* K2ZrO3 (Pnma): r2SCAN depth of the self-trapped hole's level 2.18 eV, hole self-trapping energy 0.70 eV, depth of the level of a hole self-trapped on O 2.18 eV